Simulation summary

## strontium lanthanum chromium oxide Sr2LaCr2O7 (I4mm, no. 107)
PBE+U results
unit cell volume (Z = 2): 309.1 Å³

## AlN (Fm-3m)
LDA results
cell volume: 64.96 Å³
number of formula units Z: 4

## Al7P4SbAs2 (P1, no. 1)
r2SCAN results
cell volume V (14 atoms): 311.5 Å³

## Mg2ZrTiO6 (C2/m)
r2SCAN results
conventional cell volume (20 atoms): 219.5 Å³

## radium strontium selenide RaSr5Se6 (C2/m, no. 12)
r2SCAN+rVV10 results
unit cell volume (Z = 2): 766.1 Å³

## 4Hb-tantalum(IV) sulfide
rev-vdW-DF2 results
conventional cell volume (Z = 4): 227.8 Å³

## MgTe (R-3m)
PET-OMAD-S+D3(BJ) (machine-learned potential) results
cell volume (hexagonal axes): 358.8 Å³
number of formula units Z: 6

## intermetallic Li5Bi (R32, no. 155)
PBE results
unit cell volume (hexagonal axes): 356.6 Å³
number of atoms in the cell: 18

## MoCu3RuNi3 (Pmm2)
r2SCAN+rVV10 results
cell volume V: 94.85 Å³
number of formula units Z: 1

## tantalum dioxychloride (TaO2Cl) (Cmcm, no. 63)
r2SCAN+rVV10 results
unit-cell volume: 252.3 Å³
number of atoms in the cell: 16

## intermetallic BaLaAu2Sn2 (P-3m1, no. 164)
PET-OMat-S (machine-learned potential) results
unit cell volume (6 atoms): 174.8 Å³
volume per atom: 29.13 Å³

## indium gallium nitride InGaN2 (R3m, no. 160)
PET-OMat-S+D3(BJ) (machine-learned potential) results
cell volume (hexagonal axes): 163.3 Å³
number of formula units Z: 3

## Li2Zn3O4 (Cmcm)
r2SCAN results
unit cell volume (36 atoms): 389.5 Å³

## zirconium tin oxide ZrSnO4 (P2/c, no. 13)
r2SCAN0 results
unit cell volume: 143.5 Å³
number of atoms in the cell: 12
volume per atom: 11.96 Å³

## intermetallic BaLaZnIn3 (P3m1, no. 156)
HSE06 results
cell volume: 180.6 Å³
number of formula units Z: 1

## Cu6TeS2 (Fd-3m, no. 227)
r2SCAN+rVV10 results
unit cell volume: 1159 Å³
number of formula units Z: 8

## ordered Mg0.4Zn0.6S0.4Te0.6 (R3m, no. 160)
PBEsol results
volume of the conventional unit cell (hexagonal axes, 30 atoms): 778.4 Å³
volume per atom: 25.95 Å³

## intermetallic W5Ag3 (Immm, no. 71)
PET-OMat-S (machine-learned potential) results
unit cell volume (Z = 2): 264.6 Å³

## intermetallic Sr4TlSn3 (Pmm2, no. 25)
r2SCAN results
volume of the unit cell: 282.0 Å³
number of formula units Z: 1
volume per atom: 35.25 Å³

## TiWO5 (Pmn21)
PBEsol results
unit cell volume (Z = 2): 182.9 Å³
volume per atom: 13.07 Å³

## magnesium orthogermanate (Mg2GeO4) (I-42d, no. 122)
PBEsol results
unit cell volume (Z = 4): 338.9 Å³
volume per atom: 12.10 Å³

## MnGe3Te4 (Cmmm)
MACE-MPA-0 (machine-learned potential) results
unit cell volume (16 atoms): 424.8 Å³

## Rh2GeS5 (P-6m2, no. 187)
r2SCAN+rVV10 results
volume of the unit cell (8 atoms): 139.9 Å³
volume per atom: 17.49 Å³

## strontium scandium thorium oxide SrSc2ThO6 (P21/m, no. 11)
r2SCAN results
unit cell volume (Z = 2): 264.8 Å³
volume per atom: 13.24 Å³

## ordered MgS0.5Se0.25Te0.25 (R3m, no. 160)
PBE results
volume of the unit cell (hexagonal axes): 637.8 Å³
number of atoms in the cell: 24

## barium lutetium tungsten oxide Ba2LuWO6 (I4/mmm, no. 139)
r2SCAN+U results
cell volume V (20 atoms): 291.6 Å³

## PtSSe (Cm, no. 8)
r2SCAN+D3(BJ) results
unit cell volume (Z = 6): 361.8 Å³
volume per atom: 20.10 Å³

## SnGeO4 (I41/a, no. 88)
r2SCAN results
conventional cell volume: 248.4 Å³
number of formula units Z: 4

## intermetallic MoRh8 (I4/mmm, no. 139)
r2SCAN results
volume of the unit cell (18 atoms): 249.7 Å³
volume per atom: 13.87 Å³

## Mg2SnSiN4 (I-42m)
PET-OMat-S (machine-learned potential) results
unit cell volume: 198.5 Å³
number of formula units Z: 2
volume per atom: 12.41 Å³

## PrYCl6 (P-6)
r2SCAN results
volume of the unit cell: 201.0 Å³
number of atoms in the cell: 8
volume per atom: 25.12 Å³

## intermetallic V7Fe6 (R-3m, no. 166)
r2SCAN results
remark: doubtful
cell volume V (hexagonal axes): 480.7 Å³
number of atoms in the cell: 39